DFT results

Sc2OsPb (P4/mmm) | r²SCAN, from the optical spectrum | conduction-electron plasma energy 4.66 eV
titanium dioxide (101) (anatase type)–chromium(110) interface | r²SCAN+rVV10 with HSE06 band edges | n-type Schottky barrier 0.0760 eV
1L-α-In$_{2}$Se$_{3}$ (tetrahedral indium down) on a cobalt disilicide (111) electrode | r²SCAN+rVV10 with HSE06 band edges (remark: this method failed a lab check: a barrier's change between two contacts, against spectra) | n-type Schottky barrier 0.661 eV | p-type Schottky barrier 0.877 eV
hexagonal SmPO$_{4}$ (No. 181) | DFT (r2SCAN) | Kurtz–Perry effective second-harmonic generation coefficient d$_{KP}$ 0.00 pm/V | largest second-harmonic generation d coefficient for all-parallel polarisations 0.00 pm/V
orthorhombic perovskite-structured lanthanum scandate (100)–nickel(001) interface | r²SCAN+rVV10 | equilibrium interface separation d$_{eq}$ 1.55 Å
monoclinic ZnBeSi$_{2}$N$_{4}$ (No. 7) | AFQMC on the volume (with the RPA's size correction) | volume from auxiliary-field quantum Monte Carlo 9.35 A^3/atom | ΔV/V (AFQMC − DFT) 0.5 % | B$_{0}$ (AFQMC) 217 GPa
tetragonal CdPbP$_{2}$ (No. 115) | SevenNet-l3i5 (machine-learned potential) | formation energy per atom 0.09 eV per atom
FrSb2Se4 (P-1), 121Sb Mössbauer spectrum | r²SCAN+rVV10 | mean isomer shift δ with respect to InSb -4.93 mm/s
orthorhombic BaCa$_{2}$ZnS$_{4}$ (No. 63) | DFT (r2SCAN) | shear elastic modulus 31.1 GPa | elastic modulus (E) 78.4 GPa | Poisson ratio (ν) 0.26 | mass per unit volume 3.52 g/cc | bulk modulus 54.5 GPa | universal anisotropy index (5G_V/G$_{R}$ + K$_{V}$/K$_{R}$ − 6) 0.42
Cr2Pd8As (Immm) | DFT (r2SCAN) | largest spin magnetic moment in an atom-centered sphere 3.43 μB
Rb3LiV2Cl9 (C2/m) | r²SCAN+U+rVV10 | net magnetic moment μ 0.00 μB per atom
trigonal Cs$_{2}$GdHoSe$_{4}$ (No. 164) | r²SCAN+rVV10 | formation energy per atom -2.03 eV per atom
tetragonal Cu$_{8}$NiTa$_{10}$F$_{60}$ (No. 87) | r²SCAN+U | mass per unit volume 3.02 g/cc | energy relative to the most stable decomposition products 62 meV atom⁻¹
CoRh2Se4 (C2/m), (001) surface, ending in half a plane of Rh over Se | DFT (r2SCAN) | E$_{vac}$ − E$_{F}$ 5.22 eV
LiBO2 (I-42d), Be on B's site | r²SCAN with HSE06 band edges | emission bandwidth at 300 K for electron capture by a center of charge 0 0.98 eV
Ca2ZnP2 (Cmc21), at 300 K | DFT (r2SCAN) | phonon thermal conductivity along the a axis 4.1 W/(m·K) | lattice thermal conductivity along the b axis 1.9 W/(m·K) | lattice thermal conductivity κ$_{l}$ in the c direction 2.8 W/(m·K)